Simulation summary

Within r2SCAN meta-GGA, Ce4N2Se3 (space group Pnma) is found to have an E above hull of 0.0 meV/atom, a cohesive energy Ec of 5.75 eV per atom and a mass density of 6.26 g/cm³.